r2SCAN+rVV10 predicts that Ba2ZnBi2 intermetallic (space group Ibam, #72) (T = 300 K) has a cubic forces at classical thermal displacements percent of harmonic of 22, a four phonon percent of heat carrying phonons scattering of 6 and a tunnelling percent of conductivity of 6.

r2SCAN predicts that wolframite InNbO4 (T = 300 K) has a cubic forces at classical thermal displacements percent of harmonic of 15, a four phonon percent of heat carrying phonons scattering of 4 and a tunnelling percent of conductivity of 4.

r2SCAN predicts that CuMgO2 (space group I41/amd) (at 600 K) has a cubic forces at classical thermal displacements percent of harmonic of 24, a four phonon percent of heat carrying phonons scattering of 10 and a tunnelling percent of conductivity of 12.

r2SCAN+U gives Co(SO4)F (space group P-1) (at 600 K) a cubic forces at classical thermal displacements percent of harmonic of 20, a four phonon percent of heat carrying phonons scattering of 38 and a tunnelling percent of conductivity of 33.

r2SCAN predicts that Cu1 F1 O3 Ta1 (space group P-1, #2) (T = 300 K) has a cubic forces at classical thermal displacements percent of harmonic of 15, a four phonon percent of heat carrying phonons scattering of 7 and a tunnelling percent of conductivity of 4.

r2SCAN+rVV10 predicts that Ag1 Ga1 Se1 Te1 (space group I212121, #24) (T = 300 K) has a cubic forces at classical thermal displacements percent of harmonic of 23, a four phonon percent of heat carrying phonons scattering of 31 and a tunnelling percent of conductivity of 20.

r2SCAN predicts that double perovskite Ca2GaTaO6 (T = 600 K) has a cubic forces at classical thermal displacements percent of harmonic of 20, a four phonon percent of heat carrying phonons scattering of 11 and a tunnelling percent of conductivity of 28.

r2SCAN+rVV10 predicts that FeS (iron sulfide) (space group Cmme, #67) (T = 300 K) has a cubic forces at classical thermal displacements percent of harmonic of 20, a four phonon percent of heat carrying phonons scattering of 21 and a tunnelling percent of conductivity of 0.00.

r2SCAN gives Ag1 Al1 Ge1 O4 (space group I-4, #82) (T = 300 K) a cubic forces at classical thermal displacements percent of harmonic of 16, a four phonon percent of heat carrying phonons scattering of 13 and a tunnelling percent of conductivity of 7.

r2SCAN gives CuMgCr4Se8 (copper magnesium chromium selenide) (space group F-43m, #216) (T = 600 K) a cubic forces at classical thermal displacements percent of harmonic of 26, a four phonon percent of heat carrying phonons scattering of 12 and a tunnelling percent of conductivity of 5.

r2SCAN gives La2O2(O2) (space group C2/m) (at 300 K) a cubic forces at classical thermal displacements percent of harmonic of 17 and a tunnelling percent of conductivity of 3.

r2SCAN+rVV10 gives Ba2YScS5 (barium yttrium scandium sulfide) (space group Cmc21, #36) (T = 300 K) a cubic forces at classical thermal displacements percent of harmonic of 18, a four phonon percent of heat carrying phonons scattering of 6 and a tunnelling percent of conductivity of 8.